1. Al9Mo2W (space group #69): PBEsol+DMFT γel 15.29 mJ/(mol K²)
2. IrNbTa2 (space group #131): PBEsol+DMFT γel 4.836 mJ/(mol K²)
3. CCuNb2S2 (space group #156): PBEsol+DMFT γel 4.530 mJ/(mol K²)
4. RhSn2 (space group #225), with the lattice vectors of PtSn2: PBEsol+DMFT γel 2.991 mJ/(mol K²)
5. Ca2Ni6GaC (space group R-3m): PBEsol+DMFT γel 8.92 mJ/(mol K²)
6. Al3Ru2 (space group #139), uniaxial strain ∥ [100]: -2%: PBEsol+DMFT γel 2.990 mJ/(mol K²)
7. AgNbNi4 (space group #216): PBEsol+DMFT γel 11.316 mJ/(mol K²)
8. ε-NNi3: PBEsol+DMFT γel 7.964 mJ/(mol K²)
9. CrAl2 (space group P6/mmm): PBEsol+DMFT γel 9.969 mJ/(mol K²)
10. CoNi3Ru4 (space group #44): PBEsol+DMFT γel 37.952 mJ/(mol K²)
11. Co3Ni2Pt2Ru (space group #115), P = 4 GPa: PBEsol+DMFT γel 129.12 mJ/(mol K²)
12. AgCu3Ni2Sn2 (space group #166), (11-20) facet, 4.3-Å-thick slab: PBEsol+DMFT γel 13.360 mJ/(mol K²)